compound; symmetry; functional; n(Sc 3d) per atom summed over filled states; EF-referenced center of mass of the occupied Sc 3d partial DOS [eV]; n(Ir 5d) per atom summed over filled states; EF-referenced center of mass of the occupied Ir 5d partial DOS [eV]; n(In 5s) per atom summed over filled states; EF-referenced center of mass of the occupied In 5s partial DOS [eV]
Sc6Ir2In; Immm; r²SCAN; 1.8; -1.70; 8.1; -3.09; 1.3; -5.90